DFT results

r²SCAN gives IrO6Sr3 (R-3) (at 300 K) a frequency below which heat is carried (50%) of 45 cm-1 and a frequency below which heat is carried (90%) of 105 cm-1. r2SCAN+rVV10 with HSE06 band edges gives a vacant O site in dehydroxylated pyrophyllite (Al2O11Si4) (site 1a at 0 0 0) an emission width at 300 K (electron capture at charge +1) of 0.81 eV. HSE06+SOC predicts that holes in HgGa4As4Se (R3m) has a Seebeck coefficient at 900 K (doping 1e+18 per cm³) of 570 μV/K, a Seebeck coefficient at 900 K (doping 1e+19 per cm³) of 391 μV/K, a Seebeck coefficient at 900 K (doping 1e+20 per cm³) of 213 μV/K and a Seebeck coefficient at 900 K (doping 1e+21 per cm³) of 96 μV/K. r²SCAN predicts that Ba(SCN)Cl (P21/m) (at 300 K) has a lattice thermal conductivity (a) of 1.6 W/(m K). r2SCAN+rVV10 shifted to the HSE06 gap gives HgMgSe2 (P1) a refractive index at 589 nm (at 21° from a) of 2.72, a refractive index at 589 nm (at 44° from c) of 3.04 and a refractive index at 589 nm (at 31° from b) of 3.22. r²SCAN gives Co2NbTi5Zr2 (P4/mbm) an electrons per atom (filled shells, Co 3d) of 7.9 and a band centre from the Fermi level (filled shells, Co 3d) of -2.23 eV. r²SCAN gives BiMgTiO5 (P21/c) a resistivity times mean free path along worst axis of 489 ×10⁻¹⁶ Ω m². MACE-MPA-0 (machine-learned potential) gives MgCu2SnTeSe3 (Cm) a lowest optical phonon at the zone centre (negative if imaginary) of 51.44 cm⁻¹. r²SCAN predicts that NY3Zn (Pm-3m) has a reflectance (450 nm) of 49 %, a reflectance (550 nm) of 54 %, a reflectance (633 nm) of 45 % and a reflectance (650 nm) of 41 %. r2SCAN+rVV10 gives HfO8Se2 (P-3m1) an energy above hull of 31 meV/atom, a cohesive energy of 4.66 eV/atom, a density of 4.86 g/cm³ and a formation energy with spin-orbit coupling of -1.487 eV/atom. r2SCAN+U gives O6Sr3V2 (P-1) a mean Bader basin volume (Sr) of 16.0 Å³, a mean Bader basin volume (V) of 8.5 Å³ and a mean Bader basin volume (O) of 13.5 Å³. r²SCAN predicts that the (100) surface of Y3RuPd2 (P4/mmm) (ending in half a plane of Y over RuPd2) has a work function of 3.2 eV. r²SCAN gives F9Ga2Tl (P321) a formation energy of -2.6 eV/atom. r²SCAN predicts that OsZr (Pm-3m) has an absorption of a small sphere in water (400 to 700 nm) of 7.0 μm²/μm³ and an absorption of a small sphere in water (700 to 1350 nm) of 4.0 μm²/μm³. r²SCAN gives YGaMoO6 (P21/c) a formation energy of -2.7 eV/atom. r²SCAN gives InIr2Mg2 (Immm) a formation energy of -0.3 eV/atom. r2SCAN+rVV10 with HSE06 band edges predicts that a hexagonal ZnS (10-10) [4H polytype]/InNbO4 (11-1) junction has a valence offset (film less substrate) of 1.99 eV and a conduction offset (film less substrate) of 0.56 eV. r2SCAN+rVV10 with HSE06 band edges predicts that I-42m Cu2HgGeS4(001) on I-42d CaGeN2(001) has a valence offset (film less substrate) of 0.82 eV and a conduction offset (film less substrate) of -2.10 eV. r²SCAN gives MoPtRhTa (Pmmm) a plasma frequency of 6.21 eV, a rms Fermi velocity of 7.22 ×10⁵ m/s, a resistivity times mean free path of 9.48 ×10⁻¹⁶ Ω m², a lowest plasma frequency of 5.97 eV, a highest plasma frequency of 6.46 eV and a resistivity times mean free path along best axis of 8.82 ×10⁻¹⁶ Ω m². r2SCAN+U predicts that Fe2IrO6 (P42/mnm) has a bulk modulus of 199 GPa. r2SCAN+rVV10 gives melt-quenched amorphous 75SnO2–25Al2O3 (mol%) (remark: a learned potential made the glass) a harmonic heat capacity (500 K) of 0.548 J/(g K) and a harmonic heat capacity (600 K) of 0.571 J/(g K). r2SCAN with HSE06 band edges predicts that substitutional Cu on the Li site in dilithium cyanamide (I4/mmm) (in the growth that favours it most) has a formation energy with Fermi level at valence band top (charge +1) of 0.07 eV, a formation energy with Fermi level at valence band top (charge 0) of 1.93 eV and a formation energy with Fermi level at valence band top (charge -2) of 12.17 eV. r2SCAN+U+rVV10 predicts that Br8Co2LiRb3 (P-3m1) has a net magnetic moment of 0.0 μB/atom. r2SCAN with HSE06 band edges predicts that substitutional S on the N site in β-strontium imide (in the growth that favours it most) (remark: further charges may be stable) has a formation energy with Fermi level in mid gap of 0.95 eV.